We ran DFT-PBEsol on monoclinic Fr3Cs3H2Br4 (C2/m) and found that its formation energy per atom is -1.28 eV atom⁻¹.
We ran DFT-HSE06 on rhombohedral ordered Mg0.2Zn0.8Se (R3m) (remark: doubtful: it includes the strain energy of another functional's geometry) and found that its formation energy per atom is -0.97 eV atom⁻¹.
When MgAg2TiS4 (I-42m) is calculated with DFT (LDA), the formation energy per atom is -0.90 eV atom⁻¹.
We ran PBE0 on hexagonal EuIn2As2 (P63/mmc) and found that its formation energy per atom is -0.75 eV atom⁻¹.
When monoclinic C6H5ClN4 (P21/c) is calculated with r2SCAN+rVV10, the formation energy per atom is 0.01 eV atom⁻¹.
When monoclinic Ca4Se3Cl2 (C2/m) is calculated with r2SCAN+rVV10, the formation energy per atom is -2.44 eV atom⁻¹.
When tetragonal ordered RuGe0.4Si0.6 (P4/mmm) is calculated with DFT-r2SCAN, the formation energy per atom is -0.47 eV atom⁻¹.
We ran vdW-DF2 on orthorhombic CuC6F5 (Cmcm) (remark: doubtful: it includes the strain energy of another functional's geometry) and found that its formation energy per atom is -0.63 eV atom⁻¹.
We ran DFT-r2SCAN on tetragonal AgPt5 (P4/mmm) and found that its formation energy per atom is 0.00 eV atom⁻¹.
When orthorhombic GeH4 (P212121) is calculated with r2SCAN+rVV10, the formation energy per atom is 0.10 eV atom⁻¹.
We ran DFT-r2SCAN on tetragonal Cu3InSe4 (I-42m) and found that its formation energy per atom is -0.39 eV atom⁻¹.
We ran PBE+U on orthorhombic Ba2CaV2O7 (Cmc21) and found that its formation energy per atom is -2.92 eV atom⁻¹.